First-principles data

With DFT (r2SCAN), we obtain for BaPd2P3 (space group P21/c) an energy above the convex hull of 0.0 meV atom⁻¹, a cohesive energy E_c of 4.26 eV atom⁻¹ and a crystal density of 5.42 g/cc. With DFT (r2SCAN), we obtain for the (001) surface of dicobalt germanide (space group Pnma) a surface formation energy of 1.5 J/m². Calculations on a Sr vacancy (V(Sr)) in Sr3ZnPdO6 (space group R-3c) with r²SCAN with HSE06 band edges yield a zero-phonon line for electron capture in charge state -1 of 2.91 eV, a reorganization energy for electron capture by the q = -1 defect of 0.71 eV, a mean phonon energy ħω for electron capture at q = -1 of 54 meV, a lower bound on the Huang–Rhys factor S for electron capture in charge state -1 of 13.1, a classical electron capture barrier for charge state -1 of 1.71 eV and a vertical emission energy for radiative electron capture by the -1 state of 2.20 eV. Calculations on InAsSe3 (space group P63mc) with r²SCAN+rVV10 yield a net magnetization of 0.0 μB per atom. With DFT (r2SCAN), we obtain for CsCuMgS2 (space group I-4m2) a computed E_g (direct) of 2.31 eV. Calculations on Ti3Pt3SnSi2 (space group Imm2) with PET-OMat-S (machine-learned potential) yield a lowest zone-center optical phonon frequency (negative if imaginary) of 95.81 cm^-1, a directionally averaged lattice thermal conductivity κ_L at 300 K of 15.46 W/m-K and a Tr(κ_L)/3 at 300 K with zero isotopic mass variance of 15.76 W/m-K. With DFT (r2SCAN), we obtain for YPtCuSn2 (space group I-4m2) a principal component of the electric field gradient at the yttrium site of 0.42 ×10²¹ V/m², a η of the EFG at Y of 0.00, a principal component of the electric field gradient at the copper site of 0.27 ×10²¹ V/m², a η of the EFG at Cu of 0.00, an abs(C_Q) for Cu of 1.43 MHz and a position of the highest-frequency peak in the copper NQR spectrum of 0.717 MHz. Calculations on BaFe6As4O20 (space group Pm) with r²SCAN+U yield a mean atomic volume of 15 Å3/atom. With r²SCAN+rVV10, we obtain for C6H12CuN4OS2 (space group Cc) an energy above the convex hull of 201 meV atom⁻¹, a cohesive energy E_c of 4.26 eV atom⁻¹ and a crystal density of 1.70 g/cc. Calculations on Ca4FeAl5Si6O24(OH)2 (space group Pm) with r²SCAN+U yield an energy above the convex hull of 2 meV atom⁻¹ and a crystal density of 3.41 g/cc. Calculations on La2YCu2O4Se2 (space group I4/mmm) with r²SCAN, from the Fermi surface yield an average Drude plasma frequency of 1.76 eV. With r²SCAN+rVV10 with HSE06 band edges, we obtain for a Br vacancy (V(Br)) in rubidium tetrabromoaurate(III) (space group P21/c) (crystallographic site 4e, x/a = 0.46, y/b = 0.7, z/c = 0.33) a zero-phonon line for electron capture in charge state +1 of 1.56 eV.